Q: What does r²SCAN give for RuAgO<sub>4</sub> (I4<sub>1</sub>/a)?
A: The K<sub>0</sub> is 57 GPa.

Q: What does HSEsol give for Heusler Co2FeIn (Fm-3m)?
A: The K<sub>0</sub> is 73 GPa.

Q: What does r2SCAN+U give for Ti<sub>3</sub>K<sub>4</sub>Cl<sub>10</sub> (P2<sub>1</sub>/c)?
A: The K<sub>0</sub> is 17 GPa.

Task: estimate the r2SCAN+rVV10 result for AsS<sub>2</sub> (C2).
Answer: K<sub>0</sub> 21 GPa

Q: What does r²SCAN give for BaSr2In6O12 (P-6)?
A: The K<sub>0</sub> is 143 GPa.

Task: estimate the r2SCAN+rVV10 result for β-zirconium nitride bromide.
Answer: K<sub>0</sub> 54 GPa

Q: What does MACE-MPA-0+D3(BJ) (machine-learned potential) give for C<sub>6</sub>H<sub>18</sub>N<sub>8</sub>O<sub>6</sub>S<sub>2</sub> (P-1)?
A: The K<sub>0</sub> is 17 GPa.

Q: What does r²SCAN give for ZnRhMg<sub>6</sub> (I4/mmm)?
A: The K<sub>0</sub> is 56 GPa.

Q: What does r²SCAN give for HfRe2 (P63/mmc)?
A: The K<sub>0</sub> is 276 GPa.

Task: estimate the PBEsol result for Ru3Zn2Si (Cmmm).
Answer: K<sub>0</sub> 224 GPa

Q: What does r2SCAN+rVV10 give for In<sub>2</sub>SbP (Cm)?
A: The K<sub>0</sub> is 56 GPa.

Q: What does r2SCAN+rVV10 give for phosphorus dioxide fluoride (P2<sub>1</sub>2<sub>1</sub>2<sub>1</sub>)?
A: The K<sub>0</sub> is 26 GPa.

Q: What does MACE-MPA-0 (machine-learned potential) give for Sn<sub>7</sub>Co<sub>2</sub>Ca (I4/mmm)?
A: The K<sub>0</sub> is 66 GPa.

Task: estimate the r2SCAN+rVV10 result for MgZnSnSb2Te (P3m1).
Answer: K<sub>0</sub> 43 GPa

Q: What does PET-OMAD-S (machine-learned potential) give for CuPdLa<sub>2</sub> (Amm2) (remark: doubtful: it relaxed to a cell whose proportions differ from the given one's by over 8%)?
A: The K<sub>0</sub> is 60 GPa.

Task: estimate the r²SCAN result for Sc2CoRu (Fm-3m).
Answer: K<sub>0</sub> 115 GPa

Task: estimate the r²SCAN result for Ag<sub>4</sub>Mg<sub>3</sub>Y<sub>2</sub> (P-3m1).
Answer: K<sub>0</sub> 64 GPa

Task: estimate the r²SCAN result for PtZn<sub>2</sub>O<sub>3</sub> (P-4m2).
Answer: K<sub>0</sub> 168 GPa

Q: What does r²SCAN give for Cd2EuP2 (P-3m1, No. 164)?
A: The K<sub>0</sub> is 61 GPa.

Task: estimate the r²SCAN result for AlCoIrMn (P4/nmm).
Answer: K<sub>0</sub> 177 GPa

Q: What does r2SCAN+rVV10 give for dialuminum triselenide (I4<sub>1</sub>md)?
A: The K<sub>0</sub> is 30 GPa.

Task: estimate the r²SCAN result for Au<sub>3</sub>Pt (P6<sub>3</sub>/mmc).
Answer: K<sub>0</sub> 178 GPa

Task: estimate the r2SCAN+U result for V<sub>2</sub>CoK<sub>2</sub>O<sub>7</sub> (P-42<sub>1</sub>m).
Answer: K<sub>0</sub> 42 GPa

Q: What does r²SCAN give for UTl<sub>2</sub>O<sub>6</sub> (P321)?
A: The K<sub>0</sub> is 124 GPa.

Q: What does r2SCAN+rVV10 give for InYTe<sub>2</sub> (P2/m)?
A: The K<sub>0</sub> is 30 GPa.

Task: estimate the PBEsol result for ZnZrPbO5 (P-1).
Answer: K<sub>0</sub> 140 GPa

Q: What does r2SCAN+rVV10 give for HgC<sub>12</sub>N<sub>6</sub>H<sub>8</sub>Br<sub>2</sub> (P-1)?
A: The K<sub>0</sub> is 14 GPa.

Task: estimate the r²SCAN result for Al<sub>2</sub>ZnPtSr (I4mm).
Answer: K<sub>0</sub> 75 GPa

Task: estimate the r²SCAN result for Au<sub>4</sub>HfSc (C2/m).
Answer: K<sub>0</sub> 152 GPa

Task: estimate the r²SCAN result for Li2BaIn (Pmmn).
Answer: K<sub>0</sub> 20 GPa

Q: What does r2SCAN+rVV10 give for CrB-type AlHf?
A: The K<sub>0</sub> is 126 GPa.

Task: estimate the HSEsol result for GaPt<sub>2</sub>Ti<sub>3</sub> (P4/mmm).
Answer: K<sub>0</sub> 193 GPa